Calculated properties

VOF [Pca2_1]
functional: r2SCAN meta-GGA
conventional cell volume (12 atoms): 128.8 Å³

TiPt3S3Se5 [Pm]
functional: HSE06+D3(BJ)
conventional cell volume: 232.3 Å³
number of formula units Z: 1

Pb2ZrTiO6 [P4mm]
functional: DFT-LDA
conventional cell volume (10 atoms): 131.6 Å³

Cd2MnS3 [Cm]
functional: r2SCAN meta-GGA
conventional cell volume (24 atoms): 578.2 Å³

Y2ScAlN4 [R3m]
functional: DFT (PBEsol)
conventional cell volume (hexagonal axes): 288.3 Å³
number of formula units Z: 3

ZrTiSi2 [Pmn21]
functional: PET-MAD-S 1.6 (machine-learned potential)
conventional cell volume: 130.2 Å³
number of formula units Z: 2

Pt4Cu2InGa [I4/mmm]
functional: LAK
conventional cell volume (16 atoms): 246.2 Å³

Mg2Pt3O8 [C2/m]
functional: r2SCAN meta-GGA
conventional cell volume (Z = 2): 302.4 Å³

TiNb3O6 [R-3]
functional: HSE06 hybrid DFT
conventional cell volume (hexagonal axes): 776.4 Å³
number of formula units Z: 6

Zr4Ti2BSb2 [Amm2]
functional: SevenNet-l3i5 (machine-learned potential)
conventional cell volume (18 atoms): 348.4 Å³

TlPmGeCl6 [P-31c]
functional: r2SCAN+rVV10
conventional cell volume: 560.3 Å³
number of atoms in the cell: 18

W2CrFe [Fm-3m]
functional: HSE06 hybrid DFT
conventional cell volume: 222.4 Å³
number of atoms in the cell: 16

Li2ZnGeS4 [Aem2]
functional: DFT (PBEsol)
conventional cell volume: 629.6 Å³
number of atoms in the cell: 32

Y2AuAg [Fm-3m]
functional: optPBE-vdW
conventional cell volume: 379.8 Å³
number of atoms in the cell: 16
volume per atom: 23.73 Å³

Cs3CoFeO5 [P3m1]
functional: r2SCAN+rVV10
conventional cell volume (Z = 1): 236.9 Å³

LiY3 [P63/mmc]
functional: HSE06 hybrid DFT
conventional cell volume (8 atoms): 245.5 Å³